First-principles data

r2SCAN run on AuNiTa2 in No. 99 finished: mean atomic volume = 15.9 A^3/atom
r2SCAN run on Zn4Ca3P2 in No. 189 finished: mean atomic volume = 19.2 A^3/atom